According to DFT (PBE), HfSiC2 (P3m1) (-2.4% uniaxial strain along [1-100], other dimensions held) has a directionally averaged hole effective mass (harmonic mean) of 0.652 mₑ, a strain energy of 6.872 meV atom⁻¹ and a uniaxial stress (tension positive) of -6.912 GPa.
At the r2SCAN meta-GGA level, Cs2Se2O5 (C2/c, #15) shows a clamped-ion permittivity ε∞ computed with the r2SCAN functional of 2.67.
At the r²SCAN with spin-orbit coupling level, ordered In0.5Al0.5PS4 (P222, #16) shows a r2SCAN spin splitting at the conduction band minimum of 1 meV, a r2SCAN spin splitting at the valence band maximum of 0.000 meV, a Rashba parameter at the conduction band minimum (r2SCAN) of 0.01 eV Å, an αR (VBM, r2SCAN) of 0.03 eV Å and a valence-band-edge valley splitting calculated with r²SCAN of 0.000 meV.
At the GW (G0W0 from PBE) level, ordered Hf0.5Zr0.5O2 (Pc, #7) shows a calculated smallest valence-to-conduction band gap at the same k-point of 5.797 eV.
At the DFT (PBEsol) level, ZrTi2HfN4 (P4mm) shows a lowest ω_opt(Γ) (< 0 if imaginary) of 133.0 cm⁻¹, an ab-plane electron-phonon resistivity at 300 K of 26.06 uOhm cm, a phonon resistivity ρph parallel to c at T = 300 K of 25.97 uOhm cm, an electron-phonon coupling constant λ of 1.076 and an electron MFP at 300 K of 3.225 nm.
According to r2SCAN meta-GGA, Y3Os (Pnma, #62) has a ρ of 7.06 g/cc, a formation energy with respect to competing phases of -20 meV atom⁻¹, a crystal binding energy relative to isolated atoms of 5.36 eV atom⁻¹ and an electronic DOS g(EF) of 0.69 per eV per atom.
At the r2SCAN meta-GGA level, Fe6ZnGa (P-6m2, #187) shows a largest atomic magnetic moment of 2.66 μ_B, a Js of 1.81 T, a modulus of the electron spin polarization P(EF) of 58 % and a magnetic energy difference ΔE = E_other − EFM (lowest-energy other order) of 58 meV per magnetic atom.
According to r2SCAN meta-GGA, Zr7B10N2 (P-6m2, #187) has a ΔEf of -1.22 eV atom⁻¹.
According to r²SCAN+rVV10, ScInSe2 (R-3m, #166) has a ρ of 5.27 g/cc, a formation energy with respect to competing phases of 36 meV atom⁻¹ and a crystal binding energy relative to isolated atoms of 4.43 eV atom⁻¹.
At the RPBE level, NbP (niobium phosphide) (Cmcm, #63) shows a ΔEf of -0.73 eV atom⁻¹.
According to r2SCAN meta-GGA, BiAsO4 (bismuth arsenate) (I41/amd, #141) has a net magnetization of 0.00 μB per atom.
According to DFT (PBEsol), cubic antiperovskite Ca3NSb has a lowest ω_opt(Γ) (< 0 if imaginary) of 113.9 cm⁻¹, an average lattice thermal conductivity at 300 K of 6.392 W m-1 K-1 and an average κL at 300 K (isotopically pure) of 6.499 W m-1 K-1.